First-principles data

monoclinic SrMn3O(PO4)3 (space group P2_1/m, no. 11) by r2SCAN+U => net spin moment 0.0 μ_B/atom